Computed values

| Compound | Space group | Functional | Result |
|---|---|---|---|
| Sr2TiO3F2 | P4/nmm | DFT-r2SCAN | ΔHf -3.67 eV per atom |
| Ba2BeB6O12 | I-42m, tetragonal | DFT-r2SCAN | density 3.10 g/cm^3; ΔE vs. competing phases 160 meV atom⁻¹; cohesive energy Ec 6.47 eV per atom |